Calculated properties

At the r2SCAN level, VFeRu₂ in Fm-3m, No. 225 shows a d ln M/d ln V of 0.40 and a bulk modulus of 254 GPa.

According to r2SCAN, PdAsO₄ in Cm, No. 8 has a d ln M/d ln V of -3.87 and a bulk modulus of 107 GPa.

At the r2SCAN level, ZrCr₂Al₅ in I4/mmm, No. 139 shows a d ln M/d ln V of 0.88 and a bulk modulus of 107 GPa.

According to r2SCAN, Zr₂PdGa₃ in P6₃/mmc, No. 194 has a d ln M/d ln V of 1.09 and a bulk modulus of 135 GPa.

At the r2SCAN level, La5SnSi2 in I4/mcm shows a d ln M/d ln V of 1.45 and a bulk modulus of 46.6 GPa.

At the r2SCAN level, Cs₂LiMn(CN)₆ in Fm-3m, No. 225 shows a d ln M/d ln V of 0.00 and a bulk modulus of 26.9 GPa.

According to r2SCAN, Sc₃HfZn₈ in P3m1, No. 156 has a d ln M/d ln V of 0.98 and a bulk modulus of 97.4 GPa.

According to r2SCAN, La3Mg2 in I4/mmm has a d ln M/d ln V of 1.60 and a bulk modulus of 30.2 GPa.